| Formula | Space group | Functional | Cell volume V [Å³] | Number of atoms in the cell | Volume per atom [Å³] |
|---|---|---|---|---|---|
| CoPt₇Si₂ | I4/mmm, No. 139 | LDA | 290.8 | 20 | 14.54 |